1. K$_6$TaAs$_4$ (P6$_3$mc, hexagonal): r2SCAN+rVV10 atomic volume 34.1 Å^3/atom
2. Fe$_5$Co$_3$ (Imm2, orthorhombic): r2SCAN with spin–orbit coupling magnetocrystalline anisotropy constant 0.088 MJ/m³, magnetocrystalline energy 0.0063 meV per magnetic atom, anisotropy field B$_a$ 0.090 T, hardness parameter κ 0.14, theoretical maximum energy product 170 kJ/m³, spin magnetisation 2.45 T
3. Ba$_2$LaTaSe$_6$ (R$\bar{3}$, rhombohedral): r2SCAN+D3(BJ) lowest q = 0 optical phonon frequency ν$_{opt}$ (minus sign if imaginary) 32.01 cm^-1
4. Pm-3m HoHg(110) on P-6m2 InSe(0001): r2SCAN+rVV10 with HSE06 band edges (remark: this method failed a lab check: a barrier's change between two metals on one substrate; 4f levels left out) barrier height Φ$_{Bn}$ 0.80 eV, barrier height Φ$_{Bp}$ 0.30 eV
5. MgZnGeSe$_4$ (I$\bar{4}$, tetragonal), fixed ZnCdGeSe$_4$ cell: DFT-r2SCAN lowest q = 0 optical phonon frequency ν$_{opt}$ (minus sign if imaginary) 69.58 cm^-1, mean electronic dielectric constant ε$_∞$ 5.644, directionally averaged long-wavelength refractive index 2.376, Δn (n$_e$ − n$_o$) 0.069
6. film of BaO(100) (Fm$\bar{3}$m) on GaN(100) (F$\bar{4}$3m): r2SCAN+rVV10 work of separation 1.80 J/m2, shortest distance across the interface 1.87 angstrom, interfacial dipole shift -2.47 eV
7. RbFeO$_6$I (P312, trigonal), 20 GPa: DFT-PBEsol (remark: doubtful: it relaxed to a cell whose proportions differ from the given one's by over 8%) effective mass of electrons 3.22 m_e
8. Ca2AgOsO6 (R3): DFT-HSE06 largest absolute integrated magnetization in any Os atomic sphere 0.44 μ_B